crystal  space group  case  functional  min(ET − EV, EC − ET) for the deepest defect level [eV]  acceptor level above the VBM [eV]  classical barrier for nonradiative carrier capture [eV]  acceptor PL peak energy [eV]
orthorhombic V2Mg3O8  Cmce, orthorhombic  Li_Mg center  r2SCAN, against HSE06's band edges  1.11  1.11  1.56  2.69
KCu2NbSe4  Ama2  Zr on Nb's site  r2SCAN+rVV10, against HSE06's band edges  0.19  0.19  8.88  1.92